Computed values

Compound & Functional & Remark & Bulk static dielectric constant of the film material along the film normal & High-frequency relative permittivity ε∞ of the film's bulk crystal along the interface normal \\
\hline
YOF(0001)/CoSi2(111) interface & r²SCAN+rVV10 & this method missed its lab check & 11.3 & 3.11 \\
cubic ZrO2(111) (distorted by relaxation)/Rh(111) interface & r²SCAN+rVV10 & this method missed its lab check & 37.8 & 5.33 \\
CaF2(111)/WSi2(110) interface & r²SCAN+rVV10 & this method missed its lab check & 7.05 & 2.20 \\
Mg(OH)2(0001)/Al(111) interface & r²SCAN+rVV10 & this method missed its lab check & 4.10 & 2.56 \\
ferroelectric orthorhombic HfO2(100)/Cu(100) interface & r²SCAN+rVV10 & this method missed its lab check & 18.5 & 4.67 \\